Calculations on Bi4Sr12PN3 (space group Im-3m) with r²SCAN+rVV10 yield an electric field gradient Vzz at Bi of -8.75 ×10²¹ V/m², an asymmetry parameter of the electric field gradient at Bi of 0.00, an absolute value of eQV_zz/h at the bismuth nucleus of 89.3 MHz, a highest-frequency Bi NQR line of 14.9 MHz, an electric field gradient Vzz at P of 0.00 ×10²¹ V/m² and an electric field gradient Vzz at N of -1.76 ×10²¹ V/m².
With DFT-r2SCAN, we obtain for PdMgLa (space group Pnma) an electric field gradient Vzz at La of 6.38 ×10²¹ V/m², an asymmetry parameter of the electric field gradient at La of 0.91, an absolute value of eQV_zz/h at the lanthanum nucleus of 31.8 MHz, a highest-frequency La NQR line of 6.20 MHz, an electric field gradient Vzz at Mg of -0.28 ×10²¹ V/m² and an asymmetry parameter of the electric field gradient at Mg of 0.36.
With DFT-r2SCAN, we obtain for Ni9Cr2Nb (space group P4/mmm) an electric field gradient Vzz at Nb of 0.20 ×10²¹ V/m², an asymmetry parameter of the electric field gradient at Nb of 0.00, an absolute value of eQV_zz/h at the niobium nucleus of 1.53 MHz, a highest-frequency Nb NQR line of 0.255 MHz, an electric field gradient Vzz at Cr of -0.45 ×10²¹ V/m² and an asymmetry parameter of the electric field gradient at Cr of 0.00.
With DFT-r2SCAN, we obtain for Ti5AgSn3 (space group P63/mcm) an electric field gradient Vzz at Ag of -2.77 ×10²¹ V/m², an asymmetry parameter of the electric field gradient at Ag of 0.00, an electric field gradient Vzz at Sn of 5.46 ×10²¹ V/m² and an asymmetry parameter of the electric field gradient at Sn of 0.79.